According to r2SCAN+U, monoclinic Ra₃Fe₄MoO₁₂ in #5 has a net moment of 0.00 μB/formula unit.